Calculated properties

r²SCAN+rVV10 and r²SCAN gives Bi<sub>4</sub>SiTe<sub>7</sub> [P-3m1, #164] an IR intensity summed over all modes of 11630 km/mol and a frequency of the highest polar LO mode of 225 cm^-1.